HSE06, as a correction to r²SCAN+rVV10 run on LiInSnSe4 (I-4), (100) surface plane (remark: about 0.4 eV less on a face of like energy) finished: surface HSE06 ionization potential = 7.04 eV, depth of the HSE06 conduction band minimum below the vacuum level = 4.74 eV
r²SCAN run on CaNi4Si2 (P42/mnm) finished: width of the photon-energy range with hyperbolic dispersion = 0.00 eV, mean ε2 over 800–2500 nm (interband only, no Drude term) = 37
PBEsol+SOC run on FeRh2Al (P4/mmm) finished: density of states N(E) averaged over approximately E_F ± 0.2 eV = 0.665 states/eV per atom, largest atomic spin magnetic moment = 3.123 μB, maximum absolute site-resolved orbital moment m_orb = 0.047 μB
r²SCAN run on AgMnCr4S8 (F-43m) finished: L* = 63, CIE 1976 a* coordinate = 0.00, b* coordinate in CIELAB colour space = 0.00, C* value in CIELAB color space = 0.00